DFT results

Interstitial C in CoAl5 (I4/mcm) was studied in r2SCAN, where its C binding energy (one added atom) equals -0.78 eV, its effective volume of one added carbon atom equals 3.5 Å³ and its total magnetic moment of the cell with one extra C atom relative to the pristine cell equals 0.00 Bohr magnetons.